First-principles data

r²SCAN with HSE06 band edges run on AgPbAsS₃ (P2₁/c), Hᵢ center finished: (+1/-1) transition level above the valence band = 1.34 eV, (+1/-1) transition level below the conduction band = 0.74 eV
DD-RSH-CAM run on Sr₂In₂O₅ (C2/m), Hᵢ center finished: (+1/0) donor level above the valence band = 4.15 eV, (+1/0) donor level below the conduction band = 0.02 eV
HSE06 run on orthorhombic lanthanum scandium oxide, Laᵢ center finished: (+3/+2) triple donor level above the valence band = 4.23 eV, (+3/+2) triple donor level below the conduction band = 1.62 eV, (+2/+1) double donor level above the valence band = 4.71 eV, (+2/+1) double donor level below the conduction band = 1.14 eV, (+1/-1) transition level above the valence band = 4.79 eV, (+1/-1) transition level below the conduction band = 1.06 eV
PBE0 run on c-indium sesquioxide, Hf_In–Vac_In center (remark: Hf_In–v_In(+2) can rearrange into a lower defect; the host may rearrange around Hf_In–v_In(+2); the host may rearrange around Hf_In–v_In(+1)) finished: (+2/+1) double donor level above the valence band = 0.88 eV
HSE06 run on monoclinic HfO2 (P21/c), Sr on Hf's site (remark: the host may rearrange around Sr_Hf(+2); the host may rearrange around Sr_Hf(+1)) finished: (+2/+1) double donor level above the valence band = 0.38 eV, (+2/+1) double donor level below the conduction band = 5.30 eV
HSE06 run on Cd(HF)(AsF₆)₂ (P2₁/c), Vac_F center (remark: From another starting structure this defect rearranged the whole cell, so a lower form exists, its energies are upper limits, and its levels may be wrong) finished: (+1/0) donor level above the valence band = 4.47 eV, (+1/0) donor level below the conduction band = 2.52 eV, (0/-1) acceptor level above the valence band = 4.79 eV, (0/-1) acceptor level below the conduction band = 2.20 eV
HSE06 run on hexagonal lanthanum(III) oxide, Sr_La–Vac_La center (remark: the host may rearrange around Sr_La–v_La(-2)) finished: (-2/-4) transition level above the valence band = 1.81 eV, (-2/-4) transition level below the conduction band = 3.50 eV
HSE06 run on amorphous Nb2O5, Ru on Nb's site, mean over sites (remark: this method failed its lab check; a learned potential made the glass) finished: (-2/-3) triple acceptor level above the valence band = 3.71 eV, (-2/-3) triple acceptor level below the conduction band = 0.61 eV, (0/-2) transition level above the valence band = 2.88 eV, (0/-2) transition level below the conduction band = 1.44 eV